Compound; Space group; System; Functional; Remark; Result
chi-WCo3; -; at T = 300 K; DFT (r2SCAN); "metallic, and in good metals electrons carry most of the heat; the lattice part leaves out scattering by electrons, so may be too high"; "phonon thermal conductivity (κph) 19 W/(m·K); phonon thermal conductivity of the isotopically pure crystal 19 W/(m·K); κL at 100 nm grain size 13 W/(m·K); lattice thermal diffusivity 5.7 mm²/s; CV 3.30 MJ/(m³ K); specific-heat-weighted anharmonic phonon linewidth in percent of frequency 0.40"
arsenic-antimony-selenium glass (35 at.% As, 31 at.% Sb and 34 at.% Se); -; -; r2SCAN+rVV10; a learned potential made the glass; "average Born effective charge of As -0.05 e; average Born effective charge of Sb 2.45 e; average Born effective charge of Se -2.18 e"
Li2SrSnSe4; I-42m; -; r2SCAN+rVV10; -; volume 25.2 Å³ per atom
BaSrMgAsP; Cmc21; -; r2SCAN+rVV10; -; formation energy per atom -1.27 eV/atom
PtAu8; I4/mmm; -; DFT (r2SCAN); -; "Pt 5d PDOS at EF (states/eV/Pt atom) 0.27; Au 5d PDOS at EF (states/eV/Au atom) 0.089"
MoZn; I4/mmm; +2% biaxial strain in the (100) plane, other dimensions held; hybrid DFT (HSE06); -; "density of states within about 0.2 eV of the Fermi energy 0.261 states/eV per atom; E_strain 13.87 meV atom⁻¹; mean biaxial stress (tension positive) 7.061 GPa"
monoclinic Ca1 Ga1 Zn11; C2/m; -; DFT (r2SCAN); -; "Drude plasma frequency 5.73 eV; √⟨v_F²⟩ 9.89 ×10⁵ m/s; ρ0λ product 15.9 ×10⁻¹⁶ Ω m²; smallest intraband plasma frequency 4.93 eV; largest principal value of ωp 6.98 eV; ρ0λ along the best axis 11.4 ×10⁻¹⁶ Ω m²"
tetragonal Be1 Co4 Fe2 Ni1(112); P4/mmm; -; DFT (r2SCAN); -; surface energy per unit area 2.52 J/m2